Simulation summary

At the DFT (r2SCAN) level, gold titanium oxide (AuTi15O32) (P-1) (remark: the magnetic order is undecided) shows a net moment of 1.00 μB/formula unit.
At the DFT (r2SCAN) level, silver niobium oxide (AgNbO4) (P2/c) shows a net moment of 0.00 μB/formula unit.
According to r²SCAN+rVV10, lead selenide (R3m) has a net moment of 0.00 μB/formula unit.
At the r²SCANh level, zinc titanium tin oxide (Zn8TiSn15O40) (Cm) shows a net moment of 0.00 μB/formula unit.
According to r²SCAN+rVV10, strontium mercury telluride (Sr2HgTe2) (P4/nmm) has a net moment of 0.00 μB/formula unit.
At the DFT (r2SCAN) level, yttrium platinum silicide (Y3Pt2Si) (Pnma) shows a net moment of 0.00 μB/formula unit.
According to DFT-PBE, U4Ru7Ge6 (Im-3m) has a net moment of 4.1 μB/formula unit.
According to DFT (r2SCAN), the Ce-Co-Bi compound Ce6CoBi2 (P2_1/c) has a net moment of 10.47 μB/formula unit.
At the DFT (r2SCAN) level, Fe3CuSb4Te4 (Pm) (remark: not the ground state) shows a net moment of 8.86 μB/formula unit.
At the r²SCAN+SOC level, Sr2CoO3H (Immm) (remark: doubtful; another spin order may be lower) shows a net moment of 1.80 μB/formula unit.
At the DFT (r2SCAN) level, the Mn-Fe-Ga compound Mn4Fe3Ga2 (P-1) shows a net moment of 0.00 μB/formula unit.
At the PBEsol+SOC level, strontium chromium oxide (SrCrO2) (P4/mmm) shows a net moment of 0.00 μB/formula unit.